compound & symmetry & theory & result \\
\hline
PaS$_{5}$Tl$_{5}$ & C2/m & r2SCAN+rVV10 & unit cell volume 636.7 Å³; number of formula units Z 2 \\
AgPS$_{2}$ & P4mm & MACE-MPA-0 (machine-learned potential) & unit cell volume (4 atoms) 77.81 Å³ \\
CoIr$_{2}$Si$_{2}$ & P$\bar{3}$m1 & OFR2 & unit cell volume 65.74 Å³; number of atoms in the cell 5 \\
O$_{2}$Si & Cc & DFT (PBEsol) & unit cell volume 372.2 Å³; number of formula units Z 8; volume per atom 15.51 Å³ \\
Fe4Co3 & R3 & MEAM (force field) & unit cell volume (hexagonal axes) 242.2 Å³; number of formula units Z 3; volume per atom 11.53 Å³ \\
Fe$_{4}$LaLu & F$\bar{4}$3m & DFT (PBEsol) & unit cell volume (24 atoms) 371.7 Å³ \\
FeTa$_{2}$Zn & P4/mmm & r2SCAN meta-GGA & unit cell volume 59.94 Å³; number of atoms in the cell 4; volume per atom 14.99 Å³ \\
C$_{3}$Ga$_{3}$In & P$\bar{6}$m2 & PET-MAD-S 1.6 (machine-learned potential) & unit cell volume 99.49 Å³; number of formula units Z 1 \\
Co$_{4}$CuZr$_{5}$ & P4/mmm & SG4 & unit cell volume 157.3 Å³; number of atoms in the cell 10 \\
AsGeSe & C2/m & MACE-MPA-0+D3(BJ) (machine-learned potential) & unit cell volume (12 atoms) 291.4 Å³ \\
As$_{4}$Ga$_{3}$In$_{2}$Sb & Cm & r2SCAN meta-GGA & unit cell volume 522.2 Å³; number of formula units Z 2 \\
Cd$_{3}$Se$_{4}$Zn & R3m & HSEsol & unit cell volume (hexagonal axes, 24 atoms) 635.7 Å³ \\
Al$_{3}$AsP$_{2}$ & I$\bar{4}$m2 & MACE-MPA-0 (machine-learned potential) & unit cell volume 257.9 Å³; number of formula units Z 2 \\
Sc$_{4}$SiZn$_{3}$ & R$\bar{3}$m & r2SCAN meta-GGA & unit cell volume (hexagonal axes) 435.2 Å³; number of formula units Z 3 \\
9R-SZn & - & DFT (PBEsol) & unit cell volume (hexagonal axes, 18 atoms) 346.4 Å³ \\
Al$_{2}$GaN$_{4}$Sc & P3m1 & r2SCAN meta-GGA & unit cell volume 93.20 Å³; number of atoms in the cell 8 \\